{"formula": "monoclinic W2InNaO8", "sg": "P2/c", "xc": "DFT-HSE06", "electronic part of the relative permittivity (εel)": 3.81, "n": 1.95, "birefringence magnitude": 0.209, "below-gap reflectance": 0.104, "electronic polarisability [Å³ per formula unit]": 17.1}
{"formula": "tetragonal InCu2YBa2O7", "sg": "P4/mmm", "xc": "DFT-HSE06", "electronic part of the relative permittivity (εel)": 4.65, "n": 2.16, "birefringence magnitude": 0.150, "below-gap reflectance": 0.134, "electronic polarisability [Å³ per formula unit]": 24.1}
{"formula": "monoclinic Cs2GeSe3", "sg": "C2/m", "xc": "DFT-HSE06", "electronic part of the relative permittivity (εel)": 3.89, "n": 1.97, "birefringence magnitude": 0.172, "below-gap reflectance": 0.107, "electronic polarisability [Å³ per formula unit]": 26.0}
{"formula": "orthorhombic Co2MgAgF8", "sg": "Amm2", "xc": "DFT-HSE06", "electronic part of the relative permittivity (εel)": 4.10, "n": 2.02, "birefringence magnitude": 1.011, "below-gap reflectance": 0.115, "electronic polarisability [Å³ per formula unit]": 17.7}
{"formula": "orthorhombic Mo2BaF8", "sg": "Immm", "xc": "r²SCAN+U and HSE06", "electronic part of the relative permittivity (εel)": 2.56, "vibrational part of the static dielectric constant": 4.29, "n": 1.60, "birefringence magnitude": 0.111, "below-gap reflectance": 0.053, "electronic polarisability [Å³ per formula unit]": 13.2}
{"formula": "tetragonal Nd4Na5Si4O16F", "sg": "I-4", "xc": "DFT-r2SCAN", "electronic part of the relative permittivity (εel)": 3.00, "vibrational part of the static dielectric constant": 9.29, "n": 1.73, "birefringence magnitude": 0.011, "below-gap reflectance": 0.072, "electronic polarisability [Å³ per formula unit]": 37.2}
{"formula": "Sr5Ta2O10", "sg": "Cmc21", "xc": "r²SCANh", "electronic part of the relative permittivity (εel)": 3.47, "wavenumber of the lowest optical phonon at the Γ point [cm-1]": -104, "highest optical phonon frequency for q → 0 including the nonanalytic term [cm-1]": 827}
{"formula": "triclinic W2CuBiO8", "sg": "P-1", "xc": "DFT-HSE06", "electronic part of the relative permittivity (εel)": 5.18, "n": 2.27, "birefringence magnitude": 0.255, "below-gap reflectance": 0.152, "electronic polarisability [Å³ per formula unit]": 22.2}
{"formula": "Ba2PrRuO6", "sg": "Fm-3m", "xc": "r²SCAN and HSE06", "remark": "has imaginary modes", "electronic part of the relative permittivity (εel)": 5.01, "n": 2.24, "birefringence magnitude": 0.000, "below-gap reflectance": 0.146, "electronic polarisability [Å³ per formula unit]": 21.4, "highest longitudinal-optic (LO) polar mode frequency [cm-1]": 724}
{"formula": "Zn2Ge3O8", "sg": "P4332", "xc": "DFT-HSE06", "electronic part of the relative permittivity (εel)": 3.50, "n": 1.87, "birefringence magnitude": 0.000, "below-gap reflectance": 0.092, "electronic polarisability [Å³ per formula unit]": 15.1}
{"formula": "monoclinic Sr6As3P", "sg": "P2_1/c", "xc": "r²SCAN and r²SCAN+rVV10", "remark": "has imaginary modes", "electronic part of the relative permittivity (εel)": 6.93, "n": 2.63, "birefringence magnitude": 0.048, "below-gap reflectance": 0.202, "electronic polarisability [Å³ per formula unit]": 54.2, "highest longitudinal-optic (LO) polar mode frequency [cm-1]": 282}
{"formula": "orthorhombic In2S3", "sg": "Cmc2_1", "xc": "DFT-HSE06", "electronic part of the relative permittivity (εel)": 5.97, "n": 2.44, "birefringence magnitude": 0.292, "below-gap reflectance": 0.176, "electronic polarisability [Å³ per formula unit]": 17.7, "experiment": "In2S3 (I41/amd): electronic permittivity 6.5; In2S3 (γ, P-3m1): refractive index 2.84 (300 K, Sb-doped)"}